Simulation summary

Q: What does r²SCAN+rVV10 give for C10H12Se4 (P21/c)?
A: The DOS effective mass m_d* of the conduction band is 4.1 m_0, the effective DOS N_c (T = 300 K) is 2.1e+20 cm^-3, the energy separation to the next conduction band is 0.00 eV, the effective mass of holes is 4.5 m_0, the hole density-of-states effective mass is 6.6 m_0 and the effective valence band density of states (300 K) is 4.3e+20 cm^-3.